At the r2SCAN+rVV10 level, C8H8Ag2N6O11Zn (P-1) shows an electron occupation of the 4d subshell per silver atom of 9.8, an occupied Ag 4d band center relative to the valence band maximum of -1.74 eV, an electron occupation of the 3d subshell per zinc atom of 10, an occupied Zn 3d band center relative to the valence band maximum of -4.89 eV, an electron occupation of the 2p subshell per carbon atom of 2.1 and an occupied C 2p band center relative to the valence band maximum of -6.48 eV.

At the DFT-r2SCAN level, Rb2TlZn2F7 (I4/mmm) shows an effective mass of holes in the a–b plane of 1.3 m0.

According to WC, cubic GaAuZr (F-43m, No. 216) has a frequency of the lowest Γ-point optical mode (negative values denote imaginary frequencies) of 166.0 cm^-1.

According to DFT-r2SCAN, triclinic AlInCu2S2Se2 (P1, No. 1) has an electron effective mass m* of 0.15 m0.

At the r2SCAN+U shifted to the HSE06 gap level, orthorhombic MnO5S (Pnma, No. 62) shows a long-wavelength index of refraction of 2.22, an electronic contribution to the dielectric constant of 4.91, a real part of the complex refractive index at 589 nm of 2.57, a long-wavelength birefringence of 0.468, a birefringence at 589 nm of 0.598 and an absorption threshold for vertical transitions at α = 1 μm⁻¹ of 2.08 eV.

At the PET-MAD-S 1.6 (machine-learned potential) level, K2NiF4-type MgRb2F4 shows an average lattice thermal conductivity at 300 K of 3.043 W/(m K), a lattice thermal conductivity perpendicular to the c axis at 300 K of 3.642 W/(m K), a lattice thermal conductivity κL along c at 300 K of 1.845 W/(m K) and an average κL at 300 K (isotopically pure) of 3.066 W/(m K).

According to DFT-r2SCAN, orthorhombic Sr2PO3N (Pnma, No. 62) has a heat of formation of -2.64 eV/atom.

According to DFT-r2SCAN, orthorhombic Y4O4S3 (Amm2, No. 38) (remark: signs depend on the cell's orientation) has a piezoelectric tensor component e15 of 0.29 C m⁻², a piezoelectric tensor component e24 of -0.32 C m⁻², a piezoelectric tensor component e31 of 0.00 C m⁻², a piezoelectric tensor component e32 of -0.09 C m⁻² and a piezoelectric tensor component e33 of -0.02 C m⁻².

At the PET-OMAD-S (machine-learned potential) level, tetragonal V2BiYO8 (I-4m2, No. 119) shows a B0 of 125 GPa.

According to DFT-r2SCAN, tetragonal SnBe2GeAs4 (I-4, No. 82) has a frequency of the highest polar LO mode of 546 cm^-1.

According to DFT-r2SCAN, orthorhombic InZnAg2Ba (Imm2, No. 44) has an electric field gradient (EFG) Vzz at barium nuclei of -2.01 ×10²¹ V/m², a (Vxx − Vyy)/Vzz at the Ba site of 0.41, a size of the Ba NMR quadrupolar coupling CQ of 11.5 MHz, a highest Ba NQR frequency of 5.90 MHz, an electric field gradient (EFG) Vzz at zinc nuclei of 3.23 ×10²¹ V/m² and a (Vxx − Vyy)/Vzz at the Zn site of 0.12.

According to DFT-r2SCAN, beta-W-type InNb3 has an interband contribution to ε2 at 3 eV of 20 and an interband contribution to ε2 at 5 eV of 8.3.

At the SevenNet-0 (machine-learned potential) level, Ti4SiC2Sb (P-6m2) shows a B0 of 143 GPa.

At the DFT-r2SCAN level, orthorhombic AgPd4Mn3 (Pmmm, No. 47) shows a g(EF) of 0.21 per eV per atom.

According to DFT-r2SCAN, trigonal Hg7K2 (P-3m1, No. 164) has an average interband contribution to Im(ε) in the 800–2500 nm range of 21.

At the DFT-r2SCAN level, RuRhPdPt (P4mm) shows a partial DOS of Ru 4d states at EF per eV and Ru atom of 1.07, a partial DOS of Rh 4d states at EF per eV and Rh atom of 0.95, a partial DOS of Pd 4d states at EF per eV and Pd atom of 0.79 and a partial DOS of Pt 5d states at EF per eV and Pt atom of 0.58.

At the isotropic Eliashberg theory in r2SCAN level, DyRhSi (Pnma) shows a superconducting Tc within the isotropic approximation to Eliashberg theory of 0.4 K.

According to DFT-r2SCAN, orthorhombic PdSrO3 (Cmcm, No. 63) (at T = 300 K) has a phonon thermal conductivity of 25 W/(m K), a lattice contribution to thermal conductivity in the isotopically pure limit of 26 W/(m K), a lattice thermal conductivity at a crystallite size of 100 nm of 15 W/(m K), a phonon thermal diffusivity of 9.4 mm²/s, an isochoric volumetric heat capacity of 2.65 MJ/(m³ K) and a heat-capacity-weighted mean anharmonic linewidth relative to frequency (%) of 0.64.

At the r2SCAN+rVV10 level, a CuInTe2(001)/CdSnAs2(100) junction, lattice match 2 shows a distance between the closest film and substrate atoms of 2.34 angstrom.

At the DFT-r2SCAN level, cubic IrF3 (Fd-3m, No. 227) shows a B0 of 39 GPa.

At the DFT-r2SCAN level, ScS (P63/mmc) shows a mean Bader basin volume V_Bader of Sc of 10.7 Å3 and a mean Bader basin volume V_Bader of S of 24.8 Å3.

According to r2SCAN+rVV10, a-Nb0.76Hf0.24O2.38 (remark: a learned potential made the glass; this method failed its lab check; its conductivities tend to be low) has an Allen-Feldman thermal conductivity at 600 K of 0.859 W/(m K).

According to DFT-r2SCAN, rhombohedral TiCaO3 (R-3, No. 148) has a heat of formation of -3.40 eV/atom. In experiments on TiCaO3 (Pnma), the formation enthalpy is -397.4 kcal/mol.

According to rev-vdW-DF2, rhombohedral CuRh2Ba (R-3m, No. 166) has a cell volume per atom of 22.6 Å3/atom.